Computed values

1. MgPtO$_{3}$ [R3c]: r2SCAN meta-GGA energy offset between the first and second valence bands 0.06 eV
2. CaSc$_{2}$Te$_{4}$ [P2/m]: r²SCAN+rVV10 energy offset between the first and second valence bands 0.00 eV
3. Cs3AcTa2O8 [P-3m1]: r2SCAN meta-GGA energy offset between the first and second valence bands 0.00 eV
4. Zn$_{2}$Ni$_{3}$O$_{8}$ [P6$_{3}$mc]: r²SCAN+U energy offset between the first and second valence bands 0.00 eV
5. AgAlTe2 [Pmn21]: r²SCAN+rVV10 energy offset between the first and second valence bands 0.80 eV
6. Ga$_{2}$Se$_{2}$S [Cc]: r2SCAN meta-GGA energy offset between the first and second valence bands 0.61 eV
7. C8H11N5O4 [P-1]: r²SCAN+rVV10 energy offset between the first and second valence bands 0.00 eV
8. ordered Ba$_{0.75}$Sr$_{0.25}$Cl$_{2}$ [I4/mmm]: r²SCAN+rVV10 energy offset between the first and second valence bands 0.00 eV
9. Y(HF)(BF4)2F [P21/m]: r2SCAN meta-GGA energy offset between the first and second valence bands 0.05 eV
10. Mg$_{3}$Al$_{14}$O$_{24}$ [Cm]: r2SCAN meta-GGA energy offset between the first and second valence bands 0.29 eV
11. Cs3Hg2Cl7 [I4/mmm]: r²SCAN+rVV10 energy offset between the first and second valence bands 0.00 eV
12. KCaCl$_{3}$ (potassium calcium chloride) [Cmcm]: r²SCAN+rVV10 energy offset between the first and second valence bands 0.01 eV